Computed values

Pd2HfSi (space group Cmcm) by DFT (r2SCAN) → second-order elastic constant C11 248 GPa, second-order elastic constant C12 155 GPa, second-order elastic constant C13 161 GPa, second-order elastic constant C22 288 GPa, second-order elastic constant C23 97.9 GPa, second-order elastic constant C33 318 GPa
BaSrMn2O5 (space group P4/mmm) by r2SCAN+U → second-order elastic constant C11 274 GPa, second-order elastic constant C12 129 GPa, second-order elastic constant C13 61.1 GPa, second-order elastic constant C33 186 GPa, second-order elastic constant C44 74.1 GPa, second-order elastic constant C66 131 GPa
La5YTe6 (space group C2/m) by r2SCAN+rVV10 → second-order elastic constant C46 29.2 GPa
Y2Nb3Si4 (space group P41212) by DFT (r2SCAN) → second-order elastic constant C11 271 GPa, second-order elastic constant C12 93.3 GPa, second-order elastic constant C13 74.3 GPa, second-order elastic constant C33 292 GPa, second-order elastic constant C44 99.4 GPa, second-order elastic constant C66 120 GPa
MgFeSnF6 (space group C2) by r2SCAN+U → second-order elastic constant C11 106 GPa, second-order elastic constant C12 55.9 GPa, second-order elastic constant C13 50.6 GPa, second-order elastic constant C22 89.3 GPa, second-order elastic constant C23 46.8 GPa, second-order elastic constant C33 67.4 GPa
Y2Au2Zn3 (space group C2/m) by DFT (r2SCAN) → second-order elastic constant C44 50.9 GPa, second-order elastic constant C55 23.7 GPa, second-order elastic constant C66 41.0 GPa, second-order elastic constant C15 4.9 GPa, second-order elastic constant C25 -8.3 GPa, second-order elastic constant C35 -5.9 GPa
CaMg2Ti2O7 (space group Cmc21) by DFT (r2SCAN) → second-order elastic constant C11 294 GPa, second-order elastic constant C12 99.0 GPa, second-order elastic constant C13 125 GPa, second-order elastic constant C22 263 GPa, second-order elastic constant C23 123 GPa, second-order elastic constant C33 286 GPa
Nb3CAs (space group Cmcm) by DFT (r2SCAN) → second-order elastic constant C11 333 GPa, second-order elastic constant C12 149 GPa, second-order elastic constant C13 148 GPa, second-order elastic constant C22 233 GPa, second-order elastic constant C23 173 GPa, second-order elastic constant C33 411 GPa
LaCuAu4Ga2 (space group R-3m) by DFT (r2SCAN) → second-order elastic constant C11 164 GPa, second-order elastic constant C12 92.2 GPa, second-order elastic constant C13 77.0 GPa, second-order elastic constant C33 130 GPa, second-order elastic constant C44 22.2 GPa, second-order elastic constant C14 -11.9 GPa
Gd2IrO6 (space group P212121) by DFT (r2SCAN) → second-order elastic constant C11 224 GPa, second-order elastic constant C12 109 GPa, second-order elastic constant C13 110 GPa, second-order elastic constant C22 220 GPa, second-order elastic constant C23 88.5 GPa, second-order elastic constant C33 201 GPa
La2GeO4(CO3) (space group P-1) by DFT (r2SCAN) → second-order elastic constant C11 172 GPa, second-order elastic constant C12 56.3 GPa, second-order elastic constant C13 58.7 GPa, second-order elastic constant C22 182 GPa, second-order elastic constant C23 71.9 GPa, second-order elastic constant C33 175 GPa
MgGeF4 (space group C2) by r2SCAN+rVV10 → second-order elastic constant C44 27.3 GPa, second-order elastic constant C55 16.7 GPa, second-order elastic constant C66 6.9 GPa, second-order elastic constant C15 2.4 GPa, second-order elastic constant C25 -7.3 GPa, second-order elastic constant C35 -0.5 GPa